First-principles data

HSE06 gives Cs2PuO2Cl4 (cesium plutonyl chloride) (C2/m, No. 12) a calculated bandgap of 2.8 eV.